Formula  Space group  Method  Remark  Result
Ag2In2GeS6  Cc, monoclinic  r²SCAN  signs depend on the cell's orientation  second-harmonic coefficient (d32) 7.18 pm/V; second-harmonic coefficient (d11) 6.02 pm/V; second-harmonic coefficient (d13) -5.91 pm/V; second-harmonic coefficient (d31) 3.60 pm/V; second-harmonic coefficient (d33) -2.07 pm/V; second-harmonic coefficient (d12) 1.90 pm/V
SrB5O7F3  Cmc21  r²SCAN  signs depend on the cell's orientation  second-harmonic coefficient (d31) -1.06 pm/V; second-harmonic coefficient (d33) 0.85 pm/V; second-harmonic coefficient (d32) 0.35 pm/V